Calculated properties

ZrTiRh₄Zn₂ (space group P4/mmm)
functional: r2SCAN meta-GGA
DOS at E_F: 0.16 per eV per atom

Rb2CdPbTe4 (space group P4/nbm)
functional: MS-B86bl
remark: doubtful: the gap is so narrow that the bands may be inverted
electron effective mass: 0.47 m_e

CsTlBr₄ (cesium tetrabromothallate(III)) (space group P2₁2₁2₁)
functional: r2SCAN+rVV10 and r2SCAN
remark: signs depend on the cell's orientation
piezoelectric constant e14: 0.02 C/m2
piezoelectric constant e25: 0.00 C/m2
piezoelectric constant e36: -0.01 C/m2

AgPtF₆ (space group C2/c)
functional: r2SCAN meta-GGA
Ag spin moment magnitude (with SOC): 0.47 μ_B